[DFT-r2SCAN] Au2AgPt in Cm: ε′(633 nm) = -7.8, imaginary permittivity ε″ at 633 nm = 15
[r²SCAN+rVV10] Hg4CdTeSe4 in I-4m2, (1110) surface, ending in Hg4CdTeSe4 over Hg4CdTeSe4: scalar surface stress ½ Tr f (positive if tensile) = 0.4 N/m
[DD-r²SCANH] C6H3F5O3Se in P-1, at 1.5 GPa: calculated energy gap = 6.44 eV
[SevenNet-l3i5 (machine-learned potential)] ordered ZnAl0.5Ga1.5Se2S2 in P222: enthalpy of formation = -0.74 eV atom⁻¹
[DFT-r2SCAN] LaPd3Rh4O12 in Im-3: Pd local moment = 0.03 μ_B, Rh local moment = 0.09 μ_B
[r²SCAN with HSE06 band edges] Mg3SrSiN4 in I4_1/a, Li substituting for Sr (LiSr), at the defect's most favorable μ limit (remark: further charges may be stable): formation energy E_f of the defect with charge 0 for a Fermi level at the top of the valence band = 2.04 eV, formation energy E_f of the defect with charge -1 for a Fermi level at the top of the valence band = 2.65 eV
[DFT-r2SCAN] SiO2 in R-3c: bulk modulus B_0 = 130 GPa [experiment: SiO2 (amorphous, fused silica): bulk modulus 37 GPa (approximate value)]
[r²SCAN with HSE06 band edges] TiCaSiO5 in C2/c, Nb substituting for Ti (NbTi) (remark: further charges may be stable): emission linewidth at 300 K for hole capture by the 0 charge state = 0.73 eV
[r²SCAN+rVV10] P6_3/mmc CuAlO2(10-10)/I-4 Cu2ZnSnS4(100) junction: shortest distance across the interface = 2.05 Å
[optB86b-vdW] Pt2AuAl in P4/mmm, on the lattice of Pt2CuAl (remark: doubtful): average electron speed at the Fermi level = 3.620 10⁵ m/s
[DFT-r2SCAN] Be2AgCsF6 in C2/c: cell volume per atom = 14.6 Å^3/atom
[r²SCAN+rVV10] C22H14 in P2_1: hull distance = 135 meV atom⁻¹, energy of cohesion = 5.61 eV atom⁻¹, density = 1.40 g cm⁻³
[DFT-HSE06] HfZr3O8 in P-1: ε_∞ = 4.47, refraction index = 2.11, Δn = 0.083, below-gap reflectance = 0.128, electronic polarisability = 18.0 Å³ per formula unit
[DFT-r2SCAN] Ga5Au3Sr2 in Ibam: unscreened intraband plasma energy = 4.38 eV, lowest bare plasma energy over all polarisations = 4.15 eV, position of the lowest plasmon resonance = 12.68 eV, −ε′/ε″ (633 nm) = 0.61, α_s (opaque sample) = 32 %, light transmittance τ_v of a 10 nm layer = 28 %
[DFT-r2SCAN] Au2Cs2Si in C2/c: cell volume per atom = 34.8 Å^3/atom
[PBEsol+U+V (U and V by linear response)] alpha-Fe2O3 in R-3c, element: Fe: largest atomic magnetic moment from PBEsol+U+V = 3.83 μ_B
[r²SCAN+U+rVV10] Rb2KVI6 in R-3: EFG V_zz (I) = 30.6 ×10²¹ V/m², η_Q(I) = 0.26, unsigned quadrupole coupling constant (QCC) of I = 509 MHz, maximum iodine nuclear quadrupole resonance (NQR) frequency = 151 MHz
[r²SCAN+rVV10] Bi5Ba4As2 in P2/m: elastic stiffness C46 = 1.7 GPa
[DFT-r2SCAN] LaRhAsN in P4/nmm: closest As–N contact distance = 1.87 Å, closest La–N contact distance = 2.38 Å, closest Rh–As contact distance = 2.43 Å
[PBEsol+DMFT] NiLaMg2Ba in P4/mmm: largest persistent d-electron local moment in the paramagnet = 0.000 μ_B, largest instantaneous d-shell moment m_inst = 0.913 μ_B, QP mass enhancement = 1.022
[DFT-r2SCAN] GaIn2Ca2 in C2/m: reflectivity at 450 nm = 59 %, reflectivity at 550 nm = 59 %, reflectivity at 633 nm = 56 %, reflectivity at 650 nm = 56 %
[DFT-r2SCAN] NiCuN in P4/nmm, at 12 GPa (remark: doubtful): lowest zone-center optical phonon frequency (negative if imaginary) = 105.1 1/cm
[DFT-r2SCAN] HfAlCuS4 in Imma, at 600 kelvin: single-grain lattice thermal conductivity κ_l (a axis, 100 nm grain) = 1.5 W/(m K), lattice thermal conductivity along the b axis within a single 100 nm grain = 1.5 W/(m K), lattice thermal conductivity along the c axis within a single 100 nm grain = 1.1 W/(m K)
[DFT-r2SCAN] MnCo3Mg2S8 in R-3m: worst-axis ρ_0λ = 79.5 ×10⁻¹⁶ Ω m², spin polarization of the current = 78 %
[PET-MAD-S 1.6 (machine-learned potential)] SnPd2Zr in Fm-3m: lowest zone-center optical phonon frequency (negative if imaginary) = 43.60 1/cm
[DFT-HSE06] Ag2FePd3 in P4/mmm: net spin moment = 0.69 Bohr magnetons per atom
[r²SCAN+rVV10] Ag3MgBa2Sb4 in P-4m2: abs. cross section per particle volume (small sphere in water, 400–700 nm) = 11 μm²/μm³, abs. cross section per particle volume (small sphere in water, 700–1350 nm) = 10 μm²/μm³
[r²SCAN+rVV10] BiTlLi2Br6 in R-3: valence-band hole effective mass within the ab plane = 0.72 m_e, effective mass of holes in the c direction = 0.64 m_e
[DFT-HSE06] film of F-43m GaSb(110) on P-4m2 InGaAs2(112) [zincblende (110)], fit 2 (remark: not checked against measurements): VBO (GaSb − InGaAs2) = 0.60 eV, CBO (GaSb − InGaAs2) = 0.66 eV
[DFT-r2SCAN] Ti4Bi2Pb2O13 in Imm2, (101)-oriented surface: surface formation energy = 0.61 J/m²
[SevenNet-0 (machine-learned potential)] InPt2Mg in Fm-3m: lowest zone-center optical phonon frequency (negative if imaginary) = 55.74 1/cm
[PET-OMat-S (machine-learned potential)] Ni2Ge in P6_3/mmc, ε_biax = -2% in the (0001) plane: cell volume per atom = 11.6 Å^3/atom